DFT results

Task: estimate the TM result for WV3C4 [Pmm2, orthorhombic].
Answer: conventional cell volume 75.99 Å³, number of atoms in the cell 8 and volume per atom 9.499 Å³

Q: What does SevenNet-0 (machine-learned potential) give for CaHgF4 [P4/mmm, tetragonal]?
A: The volume of the conventional unit cell (Z = 1) is 87.56 Å³.

Task: estimate the DFT-r2SCAN result for YMgFe4 [F-43m, cubic].
Answer: cell volume (Z = 4) 376.1 Å³

Q: What does DFT-HSE06 give for LaCo2Al2B [P4/mmm]?
A: The unit cell volume is 91.37 Å³ and the number of formula units Z is 1.

Task: estimate the DFT-PBEsol result for PbCrO3 [Pm-3m, cubic] (remark: not the ground state).
Answer: volume of the unit cell 56.10 Å³ and number of formula units Z 1

Q: What does DFT-r2SCAN give for Hf8Co3Pd [C222, orthorhombic]?
A: The cell volume is 442.6 Å³ and the number of atoms in the cell is 24.

Q: What does SevenNet-l3i5 (machine-learned potential) give for Sr3La3P3TeSe2 [Cm, monoclinic]?
A: The volume of the conventional unit cell is 736.1 Å³ and the number of atoms in the cell is 24.

Q: What does DFT-r2SCAN give for WPN3 [C2/c]?
A: The volume of the conventional unit cell (40 atoms) is 401.2 Å³.

Task: estimate the SCAN result for YAlPAs [R3m, rhombohedral].
Answer: unit cell volume (hexagonal axes) 322.1 Å³ and number of formula units Z 3

Task: estimate the r2SCANh result for Na2LiCoH6 [P-3m1, trigonal].
Answer: cell volume (Z = 1) 102.8 Å³

Task: estimate the DFT-r2SCAN result for Hf2NbB6 [P6/mmm, hexagonal].
Answer: unit cell volume (9 atoms) 86.68 Å³ and volume per atom 9.632 Å³

Q: What does MACE-MPA-0 (machine-learned potential) give for KRbPdH2 [Cmcm]?
A: The unit-cell volume is 455.0 Å³ and the number of formula units Z is 4.